With r²SCAN, we obtain for a dilute Cu solute in ZrN (P63/mmc) a misfit volume of Cu of -1.6 Å³ and a ΔH_sol(saturation) − ΔH_sol(elemental reference) of 0.00 eV.